HSE06 predicts that Dy1 Mn1 Sb2 [P4/nmm] (remark: another spin order may be lower) has a magnetic moment of 5.45 μB/formula unit.
MS-PBEl gives Mn2 Se4 Ti1 [P1̄] (remark: another spin order may be lower) a magnetic moment of 10.00 μB/formula unit.
r2SCAN gives In1 Sc2 [P6₃/mmc] a magnetic moment of 0.94 μB/formula unit.
vdW-DF3-opt2 predicts that TlIr2O4 [P2/m] has a magnetic moment of 0.00 μB/formula unit.
r2SCAN predicts that Ag1 Al1 F6 Mg1 [Imma] has a magnetic moment of 0.00 μB/formula unit.
r2SCAN predicts that C2 Fe1 K1 N4 [I4̄2d] has a magnetic moment of 0.00 μB/formula unit.
r²SCAN+SOC gives W3Mn [Cmmm] (remark: another spin order may be lower) a magnetic moment of 2.38 μB/formula unit.
r2SCAN gives Mn1 O6 Pt1 Sr2 [Fm3̄m] a magnetic moment of 3.56 μB/formula unit.
PBEsol predicts that H2 Li1 Pd2 [I4/mmm] has a magnetic moment of 0.00 μB/formula unit.
r2SCAN predicts that rutile niobium(IV) oxide has a magnetic moment of 0.00 μB/formula unit.
revTPSS gives monoclinic chromic chloride a magnetic moment of 3.0 μB/formula unit.
r²SCAN+rVV10 predicts that As1 Ga2 Se6 Tl1 [P1] has a magnetic moment of 0.00 μB/formula unit.
PBEsol predicts that Ge3 Nb4 [I4̄3d] has a magnetic moment of 0.00 μB/formula unit.
LDA gives Ni1 O3 Sr2 [Immm] a magnetic moment of 0.19 μB/formula unit.
r2SCAN predicts that Pd2WO4 [C2/c] has a magnetic moment of 0.00 μB/formula unit.
r2SCAN gives N2 Sr1 Zr1 [P6̄m2] a magnetic moment of 0.00 μB/formula unit.
r2SCAN gives NaMoO2 [R-3m] a magnetic moment of 0.00 μB/formula unit.
SCAN gives Cr1 Hf2 N4 Ti1 [P2/m] a magnetic moment of 0.11 μB/formula unit.
r2SCAN predicts that Br1 Ir1 Se1 [P6₃mc] has a magnetic moment of 0.00 μB/formula unit.
r2SCAN predicts that Al6 Ge1 [R3̄] has a magnetic moment of 0.00 μB/formula unit.
r²SCAN+D3 predicts that hexagonal vanadium diboride has a magnetic moment of 0.00 μB/formula unit.
WC predicts that Mo1 S4 Se2 V2 [P3m1] (remark: other calculations of this phase find no net moment) has a magnetic moment of 1.35 μB/formula unit.
r²SCAN+rVV10 predicts that Np4 S3 Se7 [Pm] has a magnetic moment of 13.94 μB/formula unit.
r2SCAN predicts that Nb1 Nd3 O7 [C222₁] (remark: 4f moments left out) has a magnetic moment of 0.00 μB/formula unit.
r2SCAN predicts that barium perrhenate [C2/m] has a magnetic moment of 0.00 μB/formula unit.
LDA gives Ir3 Mn1 Pd1 [Imm2] (remark: not the ground state) a magnetic moment of 0.93 μB/formula unit.
PBE gives K3 Se4 V1 [I4̄3m] a magnetic moment of 0.00 μB/formula unit.
r²SCAN+U gives F7 Fe1 Na1 Ni1 [C2/c] a magnetic moment of 0.00 μB/formula unit.
PBEsol predicts that Ca1 Co1 F5 [C2/m] has a magnetic moment of 0.00 μB/formula unit.
r²SCANh predicts that Ag2 Ge1 Mg1 Se4 [Pc] has a magnetic moment of 0.00 μB/formula unit.
r²SCAN+rVV10 gives aluminium dichloride [Pnna] a magnetic moment of 0.00 μB/formula unit.
optB88-vdW predicts that RuRhNi2Cu8 [I4/mmm] (remark: doubtful; another spin order may be lower) has a magnetic moment of 0.59 μB/formula unit.